crystal, space group, system, theory, migration barrier in all three directions [eV]
weberite-type Gd3NbO7, C222_1, "Gd diffusion via vacancies, ion charge: 3, path: the easiest that leads in all three directions", r²SCAN on a learned potential's paths, 2.42